* Sc2HfIr3Ge3 [Amm2]: r²SCAN average net Bader charge per Sc atom 1.61 e, average net Bader charge per Hf atom 1.73 e, average net Bader charge per Ir atom -1.20 e, average net Bader charge per Ge atom -0.45 e
* Sc₂TiAl₃ [No. 74]: r²SCAN g(EF) 0.49 per eV per atom
* TiNbVSn [F-43m]: r²SCAN number of electrons in occupied 5s states per Sn atom 1.3, EF-referenced center of mass of the occupied Sn 5s partial DOS -8.73 eV, number of electrons in occupied 5p states per Sn atom 3.1, EF-referenced center of mass of the occupied Sn 5p partial DOS -3.61 eV
* Ba₂UO₂(PO₄)₂ [No. 2], holes: HSE06 with spin–orbit coupling (remark: The holes are so heavy that they may hop rather than move in bands, which the calculation assumes) maximum S²σ/τ at 300 K 2.1 ×10¹⁰ W/(m K² s), maximum S²σ/τ at 600 K 1.9 ×10¹⁰ W/(m K² s)
* LaLu₃O₆ [No. 31], +2% isotropic strain within the (100) plane: PBEsol (remark: without LO-TO splitting) ω_max(Γ) 576 cm-1
* RbKFe₂P₂ [No. 99]: r2SCAN+rVV10 absolute value of eQV_zz/h at the potassium nucleus 1.48 MHz, highest zero-field quadrupole resonance frequency of the K nuclei 0.741 MHz, EFG Vzz (Fe) 3.30 ×10²¹ V/m², Fe-site field-gradient asymmetry parameter 0.02
* K2LiCr3H12 [Pmna]: r²SCAN formation energy -0.19 eV atom⁻¹
* Ag₃Sc₃TiS₈ [No. 166]: r2SCAN shifted to the HSE06 gap no(589 nm) 3.50, RI at 589 nm (along c) 3.34
* Na3TaP2 [Ibam]: r2SCAN+rVV10 formation energy -0.50 eV atom⁻¹
* Ag₅AuF₄ [No. 8]: r²SCAN powder d_eff 7.10 pm/V, largest second-harmonic generation d coefficient for all-parallel polarisations 12.9 pm/V, Miller coefficient 0.059 pm/V
* 2H β-GaSe, Sb dopant on a Se site: DD-RSH-CAM E(-/0) - E_VBM 0.48 eV, E_CBM - E(-/0) 1.72 eV
* Sc₄Ir₂PtZn [No. 166]: r²SCAN ħω_p (intraband, unscreened) 4.12 eV, minimum unscreened plasma energy over polarizations 3.89 eV, position of the lowest plasmon resonance 13.29 eV, Q_LSP (−ε′/ε″) at 633 nm 0.38, solar absorptivity of the opaque material 40 %, luminous transmittance of a 10 nm thick film 43 %
* bixbyite In2O3 [Ia-3], interstitial As, in the growth that favours it most: r2SCAN with HSE06 band edges formation energy E_f of the defect with charge +5 for a Fermi level at the top of the valence band -4.12 eV, formation energy E_f of the defect with charge +4 for a Fermi level at the top of the valence band -3.37 eV, formation energy E_f of the defect with charge +3 for a Fermi level at the top of the valence band -3.01 eV, formation energy E_f of the defect with charge 0 for a Fermi level at the top of the valence band 4.42 eV
* U3ReO12 [Im-3m]: LDA+U largest single-site spin moment (m_max) 0.212 μ_B
* NbFe₂AlC₂ [No. 194], double counting: fixed, bands: pbesol, kelvin: 600: PBEsol+DMFT at 600 K with a fixed double counting, paramagnetic gap in the paramagnetic DMFT spectral function 0.0 eV, DMFT mass enhancement 1/Z 1.26, γ per formula unit (DMFT) 10.7 mJ/(mol K²), largest screened local moment along one axis from paramagnetic DMFT 0.17 μ_B, largest DMFT instantaneous local moment m_inst along the spin quantisation axis 1.68 μ_B
* cubic perovskite PbZrO₃, Zr 3d core level, reference: zirconium, in space group 194: r²SCAN electron binding energy with the valence band edge Ev taken as zero 178.87 eV, binding energy shift ΔEB 0.07 eV, core-level binding energy shift due to initial-state effects -2.02 eV, relaxation contribution to the binding energy shift 2.09 eV
* C10H8O2 [P21]: r2SCAN+rVV10 shifted to the HSE06 gap refractive index extrapolated to infinite wavelength 1.86, ion-clamped dielectric constant 3.45, n(589 nm) 1.94, birefringence in the long-wavelength limit 0.532, birefringence at 589 nm 0.627, Abbe number Vd 14
* SrTbCuSe₃ [No. 63]: r2SCAN shifted to the HSE06 gap (remark: 4f levels left out) calculated absorption onset energy minus bandgap 0.69 eV, direct absorption edge (α = 10 μm⁻¹) 3.52 eV, linear absorption coefficient (direct transitions, 589 nm) 0.028 per μm, limiting efficiency of a 0.5-micrometre-thick solar cell based on the direct absorption spectrum 10.2 %
* Sc3Mg2Cu2 [Cmmm]: r²SCAN saturation magnetic polarisation Js 0.042 T, spin polarisation at the Fermi level 11 %
* CaZn₃ [No. 62]: r²SCAN formation energy -0.27 eV atom⁻¹
* Fe₃As [No. 223]: LDA net spin moment 1.67 μB per atom
* BaZn(CN₂)₂ [No. 61]: r²SCAN rigidity modulus 20.7 GPa, Young's modulus 54.3 GPa, Poisson's ratio 0.31, ρ_calc 3.84 g/cm3, bulk modulus under hydrostatic loading 45.2 GPa, universal elastic anisotropy (AU) 0.65
* AuSbSe₃ [No. 12]: r2SCAN+rVV10 shifted to the HSE06 gap n at 589 nm along the indicatrix axis 6° from the crystallographic c axis 2.14, b-axis refractive index at 589 nm 4.36, refractive index at 589 nm nearly parallel to a* 3.86
* Ag2Zn2AlGaS6 [P1]: r²SCAN compression modulus 72 GPa